We ran GGA-PBEsol on cubic ScMgRhSn [F4̄3m] and found that its density is 6.93 g cm⁻³ and its formation energy with respect to competing phases is 74 meV atom⁻¹.
We ran r2SCAN+rVV10 on a-HfAlOxNy (Hf:Al = 53:47, O:N = 80:20) (remark: a learned potential made the glass) and found that its density is 7.21 g cm⁻³.
We ran r2SCAN meta-GGA on monoclinic Sc₃HfN₄ [C2/m] and found that its density is 6.73 g cm⁻³, its formation energy with respect to competing phases is -4 meV atom⁻¹, its cohesive energy (E_coh) is 6.88 eV/atom and its density of states at the Fermi level is 0.15 per eV per atom.
We ran r2SCAN meta-GGA on Ba2SrMg [F-43m] and found that its density is 3.425 g cm⁻³, its mean nearest-neighbor separation is 3.934 Å, its a-axis length is 9.084 Å and its mean distance between the magnesium site and the 8 closest atoms is 3.934 Å.